{"compound": "LiSrAl3N4", "space_group": "P-1", "method": "HSE06", "calculated bandgap [eV]": 4.10, "observed": "optical gap = 4.7 eV"}
{"compound": "Zn4CdSe5", "space_group": "I-4m2", "system": "Se self-interstitial", "method": "r2SCAN with HSE06 band edges", "photoluminescence linewidth at 300 K for recombination of a conduction-band electron with the defect in charge state +1 [eV]": 0.26}
{"compound": "MnLi2Cl4", "space_group": "Imma", "method": "r2SCAN+U", "calculated bandgap [eV]": 4.31}
{"compound": "Zn4O3S", "space_group": "I-42m", "method": "r2SCAN", "remark": "signs depend on the cell's orientation", "r63 [pm/V]": -2.74, "r41 [pm/V]": -2.71}
{"compound": "Y2SiO5", "space_group": "P2_1/c", "system": "Si self-interstitial, defect formation energy minimized over growth conditions", "method": "r2SCAN with HSE06 band edges", "remark": "further charges may be stable", "formation energy E_f of the defect with charge -2 for a Fermi level at the top of the valence band [eV]": 15.90, "formation energy E_f of the defect with charge -3 for a Fermi level at the top of the valence band [eV]": 21.78, "formation energy E_f of the defect with charge -4 for a Fermi level at the top of the valence band [eV]": 27.80}
{"compound": "HfGe(BO3)2", "space_group": "R-3", "method": "r2SCAN", "11 component of the elastic stiffness tensor in Voigt notation [GPa]": 268, "12 component of the elastic stiffness tensor in Voigt notation [GPa]": 92.7, "13 component of the elastic stiffness tensor in Voigt notation [GPa]": 89.5, "33 component of the elastic stiffness tensor in Voigt notation [GPa]": 142, "44 component of the elastic stiffness tensor in Voigt notation [GPa]": 42.1, "14 component of the elastic stiffness tensor in Voigt notation [GPa]": 16.7}
{"compound": "calcite-type FeBO3", "system": "1s core orbital of oxygen", "method": "HSE06", "EB referred to the valence-band maximum (VBM) [eV]": 527.37}
{"compound": "Co5Pd", "space_group": "P-3m1", "system": "at 5 GPa", "method": "MEAM (force field)", "lowest zone-center optical phonon frequency (negative if imaginary) [cm-1]": 76.36}
{"compound": "AlCrBi2O6", "space_group": "R3", "method": "HSE06", "volume per atom [Å^3/atom]": 11.5}
{"compound": "P63cm GdInO3(11-20) on F-43m GaAs(110)", "method": "r2SCAN+rVV10", "interface separation energy [J m⁻²]": 0.931, "shortest interatomic distance across the interface [Å]": 1.89, "interface dipole barrier [eV]": -0.909}
{"compound": "VGa2NiO6", "space_group": "C2/c", "method": "r2SCAN+U", "heat of formation [eV atom⁻¹]": -2.06}
{"compound": "SnPbHg2Cs4", "space_group": "Amm2", "method": "HSE06", "calculated bandgap [eV]": 0.74}
{"compound": "Zn15Rh", "space_group": "P312", "system": "neutral H interstitial, 48-atom simulation cell, Rh-rich chemical potentials", "method": "HSE06", "remark": "doubtful: it includes the strain energy of another functional's geometry", "formation energy E_f [eV]": 0.78}
{"compound": "RhCaSb2", "space_group": "P4/nmm", "method": "r2SCAN", "magnetic moment per atom [Bohr magnetons per atom]": 0.07}
{"compound": "In3Hf2Sc3", "space_group": "Immm", "method": "r2SCAN", "plasma energy [eV]": 2.48, "rms band velocity at the Fermi level [×10⁵ m/s]": 2.95, "ρ0λ product [×10⁻¹⁶ Ω m²]": 25.5, "ωp,min [eV]": 1.24, "maximum plasma frequency [eV]": 3.19, "ρλ product along the best axis [×10⁻¹⁶ Ω m²]": 17.3}
{"compound": "CaTiWP3O12", "space_group": "Cc", "method": "r2SCAN+U", "11 component of the elastic stiffness tensor in Voigt notation [GPa]": 218, "12 component of the elastic stiffness tensor in Voigt notation [GPa]": 115, "13 component of the elastic stiffness tensor in Voigt notation [GPa]": 96.3, "22 component of the elastic stiffness tensor in Voigt notation [GPa]": 194, "23 component of the elastic stiffness tensor in Voigt notation [GPa]": 106, "33 component of the elastic stiffness tensor in Voigt notation [GPa]": 182}